ordered PdSn$_{0.5}$Si$_{0.5}$ (space group P2$_{1}$/m, monoclinic)
functional: r²SCAN
resistivity times mean free path along worst axis: 16.2 ×10⁻¹⁶ Ω m²

TiMoNi$_{6}$ (space group Pmm2, orthorhombic)
functional: r²SCAN
resistivity times mean free path along worst axis: 22.8 ×10⁻¹⁶ Ω m²

Mg$_{3}$Pd$_{4}$Al$_{2}$ (space group P$\bar{3}$m1, trigonal)
functional: r²SCAN
resistivity times mean free path along worst axis: 12.2 ×10⁻¹⁶ Ω m²

RhPd$_{2}$Cu$_{9}$ (space group P4/mmm, tetragonal)
functional: r²SCAN
resistivity times mean free path along worst axis: 9.62 ×10⁻¹⁶ Ω m²

La2Pd4GeSb3 (space group P-4m2)
functional: r²SCAN
resistivity times mean free path along worst axis: 39.7 ×10⁻¹⁶ Ω m²

Fe$_{2}$CuGe$_{2}$ (space group Pmma, orthorhombic)
functional: r²SCAN
resistivity times mean free path along worst axis: 38.6 ×10⁻¹⁶ Ω m²

Sc$_{8}$MgC$_{4}$ (space group C2/m, monoclinic)
functional: r²SCAN
resistivity times mean free path along worst axis: 63.8 ×10⁻¹⁶ Ω m²
spin polarisation of current: 28 %

Zr$_{6}$AgBi (space group Fmmm, orthorhombic)
functional: r²SCAN
resistivity times mean free path along worst axis: 29.9 ×10⁻¹⁶ Ω m²

La$_{2}$Ni$_{3}$Si$_{5}$ (space group Ibam, orthorhombic)
functional: r²SCAN
resistivity times mean free path along worst axis: 38.8 ×10⁻¹⁶ Ω m²

CrMn$_{6}$GaN$_{2}$ (space group P4/mmm, tetragonal)
functional: r²SCAN
resistivity times mean free path along worst axis: 32.9 ×10⁻¹⁶ Ω m²
spin polarisation of current: 12 %

La$_{2}$Cu$_{2}$As$_{3}$O (space group P2$_{1}$/m, monoclinic)
functional: r²SCAN
resistivity times mean free path along worst axis: 206 ×10⁻¹⁶ Ω m²

La$_{2}$IrAu$_{3}$Ge$_{4}$ (space group P4mm, tetragonal)
functional: r²SCAN
resistivity times mean free path along worst axis: 29.6 ×10⁻¹⁶ Ω m²

V$_{4}$CH$_{3}$ (space group R$\bar{3}$m, rhombohedral)
functional: r²SCAN
resistivity times mean free path along worst axis: 17.6 ×10⁻¹⁶ Ω m²
spin polarisation of current: -13 %

LaAgGa$_{6}$ (space group P4/mmm, tetragonal)
functional: r²SCAN
resistivity times mean free path along worst axis: 33.6 ×10⁻¹⁶ Ω m²

PtSnSi (space group R$\bar{3}$m, rhombohedral)
functional: r²SCAN
resistivity times mean free path along worst axis: 17.9 ×10⁻¹⁶ Ω m²

Y$_{2}$Pt$_{2}$Al (space group C2/c, monoclinic)
functional: r²SCAN
resistivity times mean free path along worst axis: 24.4 ×10⁻¹⁶ Ω m²

Ta$_{4}$NbSn (space group C2/m, monoclinic)
functional: r²SCAN
resistivity times mean free path along worst axis: 21.4 ×10⁻¹⁶ Ω m²

Sr$_{4}$Pt$_{2}$Cu (space group R$\bar{3}$m, rhombohedral)
functional: r²SCAN
resistivity times mean free path along worst axis: 24.0 ×10⁻¹⁶ Ω m²

La$_{2}$Ir$_{4}$GaAs$_{3}$ (space group P$\bar{4}$m2, tetragonal)
functional: r²SCAN
resistivity times mean free path along worst axis: 29.1 ×10⁻¹⁶ Ω m²

Ba5Mg4Au4 (space group I4/m)
functional: r²SCAN
resistivity times mean free path along worst axis: 27.8 ×10⁻¹⁶ Ω m²

SrCuZn$_{2}$Al (space group Imm2, orthorhombic)
functional: r²SCAN
resistivity times mean free path along worst axis: 16.1 ×10⁻¹⁶ Ω m²

Nb$_{2}$V$_{3}$Mo$_{3}$ (space group Immm, orthorhombic)
functional: r²SCAN
resistivity times mean free path along worst axis: 9.99 ×10⁻¹⁶ Ω m²

Rh$_{5}$Pt$_{4}$ (space group I4/mmm, tetragonal)
functional: r²SCAN
resistivity times mean free path along worst axis: 4.18 ×10⁻¹⁶ Ω m²

Y$_{6}$Bi$_{5}$Se (space group C2/m, monoclinic)
functional: r2SCAN+rVV10
resistivity times mean free path along worst axis: 42.4 ×10⁻¹⁶ Ω m²

YMgAu2Al2 (space group P-3m1)
functional: r²SCAN
resistivity times mean free path along worst axis: 16.3 ×10⁻¹⁶ Ω m²

Ti$_{6}$Nb$_{5}$Pd (space group Immm, orthorhombic)
functional: r²SCAN
resistivity times mean free path along worst axis: 13.5 ×10⁻¹⁶ Ω m²

La$_{3}$RhGa$_{3}$Ge$_{2}$ (space group P$\bar{6}$2m, hexagonal)
functional: r²SCAN
resistivity times mean free path along worst axis: 44.2 ×10⁻¹⁶ Ω m²

Y3RhIr2ZnIn2 (space group Amm2)
functional: r²SCAN
resistivity times mean free path along worst axis: 28.4 ×10⁻¹⁶ Ω m²

La$_{3}$Ga$_{2}$Sn$_{3}$ (space group Cmcm, orthorhombic)
functional: r²SCAN
resistivity times mean free path along worst axis: 36.9 ×10⁻¹⁶ Ω m²

Ti$_{3}$VGa$_{2}$ (space group Cmmm, orthorhombic)
functional: r²SCAN
resistivity times mean free path along worst axis: 18.8 ×10⁻¹⁶ Ω m²
spin polarisation of current: -15 %

PdAsTe4 (space group P2/m)
functional: r2SCAN+rVV10
resistivity times mean free path along worst axis: 25.4 ×10⁻¹⁶ Ω m²

Zr$_{3}$RhPt$_{2}$Zn$_{3}$ (space group P$\bar{6}$2m, hexagonal)
functional: r²SCAN
resistivity times mean free path along worst axis: 19.0 ×10⁻¹⁶ Ω m²